First-principles data

Crystal & Space group & Method & Result \\
\hline
triclinic C$_{12}$H$_{14}$N$_4$O$_6$ & No. 2 & r²SCAN+rVV10 & hole effective mass along b 1.8 m0 \\
monoclinic Cu1 Nb1 O3 & No. 12 & r²SCAN & hole effective mass at 31° from the normal to the ab plane 10 m0; hole effective mass along b 20 m0; valence-band hole effective mass at an angle of 31° to a 23 m0 \\
Ca5MnBr12 & C2/m & r²SCAN+U+rVV10 & valence-band hole effective mass at an angle of 3° to a 24 m0; hole effective mass along b 29 m0 \\
orthorhombic Au1 Rb1 S2 Se1 U1 & No. 63 & r²SCAN+rVV10 & m$_h$* (∥ a) 1.3 m0; hole effective mass along the c axis 24 m0 \\
monoclinic Pb2 S6 Ta1 Tl3 & No. 12 & r²SCAN+rVV10 & effective mass of holes in a direction inclined at 10° to [101] 0.24 m0; hole effective mass along b 0.37 m0; effective mass of holes in a direction inclined at 13° to [10−1] 0.51 m0 \\
triclinic F8 Hg2 In1 K1 & No. 2 & r²SCAN & valence-band hole effective mass at an angle of 30° to a 2.5 m0; effective mass of holes in a direction inclined at 14° to [011] 10 m0; effective mass of holes in a direction inclined at 16° to [11−1] 17 m0 \\
tetragonal K1 Nd1 Te4 & No. 125 & r²SCAN+rVV10 & basal-plane hole effective mass 0.26 m0; hole effective mass along the c axis 15 m0 \\
tetragonal LiMnO2 & I41/amd & r²SCAN+U & basal-plane hole effective mass 3.5 m0; hole effective mass along the c axis 1.8 m0 \\
GdAg2FeO4 & P-3m1 & r²SCAN+U & basal-plane hole effective mass 2.0 m0; hole effective mass along the c axis 4.5 m0 \\
LiCa2TcN4 & Pmn21 & r²SCAN & hole effective mass along b 4.7 m0; hole effective mass along the c axis 6.8 m0; m$_h$* (∥ a) 11 m0 \\
tetragonal As1 Ba4 Bi1 O1 & No. 107 & r²SCAN+rVV10 & basal-plane hole effective mass 0.26 m0; hole effective mass along the c axis 1.5 m0 \\
W3MoSe6S2 & P3m1 & r²SCAN+rVV10 & basal-plane hole effective mass 0.78 m0; hole effective mass along the c axis 2.7 m0 \\
rhombohedral F6 Ir1 Ra1 & No. 148 & r²SCAN & basal-plane hole effective mass 24 m0; hole effective mass along the c axis 15 m0 \\